Simulation summary

compound & symmetry & theory & maximum local moment m_max [μ_B] & μ_0M_s [T] & magnitude of the spin polarization at the Fermi level [%] & magnetic energy difference ΔE = E_other − EFM (lowest-energy other order) [meV per magnetic atom] \\
\hline
Mg16FeCo15Ge16 & I-42m, No. 121 & DFT-r2SCAN & 2.37 & 0.02 & 1 & 5 \\